DFT results

formula; symmetry; method; remark; result; expt.
monoclinic AuO3Sb; #12; r2SCAN; -; "Au 5d PDOS at EF (states/eV/Au atom) 0.075; Sb 5s PDOS at EF (states/eV/Sb atom) 0.014; Sb 5p PDOS at EF (states/eV/Sb atom) 0.001; O 2p PDOS at EF (states/eV/O atom) 0.011"; -
MgSnO3; Pm-3m; HSE06; doubtful: two programs disagree under PBEsol; calculated bandgap 2.4 eV; MgSnO3 (phase not stated): optical gap = 3.38 eV (film, direct allowed, spray-deposited from 1:1 Mg:Sn solution, annealed at 500 C, Tauc plot)